Compound  Symmetry  System  Theory  Result
hexagonal La₂O₃  -  Zr_La-Sr_La pair  r²SCAN  minimum energy found with respect to the nearest pair for charge 0 and defect–defect distance 5.45 Å 0.06 eV; minimum energy found with respect to the nearest pair for charge 0 and defect–defect distance 5.51 Å 0.03 eV
cubic diamond (C)  -  Sn_C-N_C pair  r²SCAN  minimum energy found with respect to the nearest pair for charge +1 and defect–defect distance 2.52 Å 1.65 eV; minimum energy found with respect to the nearest pair for charge +1 and defect–defect distance 2.95 Å 1.62 eV; minimum energy found with respect to the nearest pair for charge +1 and defect–defect distance 3.56 Å 1.63 eV
theta-Al₂O₃  -  N_O-Mg_Al pair  r²SCAN  minimum energy found with respect to the nearest pair for charge -2 and defect–defect distance 3.5 Å -0.49 eV; minimum energy found with respect to the nearest pair for charge -2 and defect–defect distance 4.37 Å -0.64 eV
4H-SiC  #186  F_C-B_C pair  r²SCAN  minimum energy found with respect to the nearest pair for charge +2 and defect–defect distance 4.35 Å 0.55 eV; minimum energy found with respect to the nearest pair for charge +2 and defect–defect distance 4.36 Å 0.53 eV